Simulation summary

At the r2SCAN level, WTiZnBa3O9 [P6_3mc, No. 186] shows an average LO phonon energy of 57 meV. According to r2SCAN, Ag2CaO4 [I4_1/a, No. 88] has an average LO phonon energy of 48 meV.